Calculated properties

In2TiO5 (space group Pnma, no. 62)
functional: DD-r2SCANH with spin-orbit coupling
energy by which the lowest direct gap exceeds the band gap with the DD-r2SCANH functional: 0.02 eV

LiScO2 (space group I41/amd)
functional: DD-r2SCANH
energy by which the lowest direct gap exceeds the band gap with the DD-r2SCANH functional: 0.02 eV